DFT results

With rVV10, we obtain for CBrN (P4/nmm, #129) a volume of the conventional unit cell of 132.1 Å³ and a number of atoms in the cell of 6.

With SevenNet-0 (machine-learned potential), we obtain for TiSiC$_{2}$ (P3m1, #156) a volume of the conventional unit cell (Z = 3) of 140.2 Å³.

With r²SCAN, we obtain for Y$_{2}$PdAuAl$_{4}$ (Pm, #6) a volume of the conventional unit cell of 152.8 Å³ and a number of formula units Z of 1.

With PET-OMAD-S (machine-learned potential), we obtain for Cu2InGaSe4 (I-4) a volume of the conventional unit cell of 364.4 Å³ and a number of formula units Z of 2.

Calculations on Mg$_{3}$MoAs$_{4}$ (Pmn2$_{1}$, #31) with PET-OMAD-S (machine-learned potential) yield a volume of the conventional unit cell of 413.4 Å³ and a number of formula units Z of 2.

With PET-OMAD-S (machine-learned potential), we obtain for PtPbSeTe (P4/mmm, #123) a volume of the conventional unit cell (4 atoms) of 95.50 Å³.

With PBE+D3(BJ), we obtain for Ba$_{2}$CuS$_{3}$ (P$\bar{6}$, #174) a volume of the conventional unit cell (Z = 1) of 204.3 Å³.

With GGA-PBEsol, we obtain for Ge$_{3}$Si$_{2}$C (Imm2, #44) a volume of the conventional unit cell (Z = 2) of 211.3 Å³.